Q: What does r2SCAN give for CrB-type ThRu?
A: The avg. Bader vol. (Th) is 22.5 Å^3 and the avg. Bader vol. (Ru) is 22.1 Å^3.

Task: estimate the r2SCAN result for Ti6C2N (space group P4_2/mnm).
Answer: ΔH_f -0.99 eV/atom

Task: estimate the r²SCAN with HSE06 band edges result for the point defect Tm_{Ce} in fluorite CeO2 (remark: further charges may be stable; 4f levels left out).
Answer: (+2/+1) double donor level above the valence band 0.89 eV, (+2/+1) double donor level below the conduction band 2.63 eV, (+1/-1) transition level above the valence band 0.97 eV and (+1/-1) transition level below the conduction band 2.54 eV

Task: estimate the r2SCAN result for Rb3TaCl2F6 (space group C2/m).
Answer: conduction-band effective mass 31.00 m_e

Q: What does derived from displacements and Berry phases for the dielectric response (r²SCAN+U) give for FeTi2NbO8 (space group Amm2)?
A: The ω_min of the polar optical modes is 75 cm⁻¹.

Q: What does PBEsol give for InAlPSb (space group P3m1)?
A: The electronic density of states near the Fermi level (within about 0.4 eV) is 0.130 states/eV per atom.

Q: What does r2SCAN give for Hg2AgAlS4 (space group I-42m)?
A: The ΔH_f is -0.55 eV/atom.

Task: estimate the r2SCAN result for Mn3Ni20P6 (space group Fm-3m).
Answer: √⟨u²⟩ per Cartesian component for Mn at 0 K 0.046 Å, √⟨u²⟩ per Cartesian component for Ni at 0 K 0.043 Å and √⟨u²⟩ per Cartesian component for P at 0 K 0.042 Å

Task: estimate the MACE-MPA-0 (machine-learned potential) result for GaAl2N3 (space group P3m1) (-2% uniaxial strain along [0001]).
Answer: volume 10.9 Å³/atom

Q: What does HSE06+SOC give for conduction-band electrons in BaAgP (space group P6_3/mmc)?
A: The S (600 K, doping 1e+18 cm⁻³) is -617 μV K⁻¹, the S (600 K, doping 1e+19 cm⁻³) is -425 μV K⁻¹, the S (600 K, doping 1e+20 cm⁻³) is -241 μV K⁻¹ and the S (600 K, doping 1e+21 cm⁻³) is -110 μV K⁻¹.

Task: estimate the r2SCAN result for Sr3Ag9Ga2 (space group Immm).
Answer: hyperbolic window width 0.00 eV and average interband contribution to Im(ε) in the 800–2500 nm range 47

Q: What does r²SCAN+rVV10 with HSE06 band edges give for a film of fcc Al(111) on rhombohedral Ga2O3(0001) (remark: this method failed a lab check: a barrier's change between two metals on one substrate)?
A: The Schottky barrier height for electrons is -0.0315 eV and the Schottky barrier height for holes is 4.67 eV.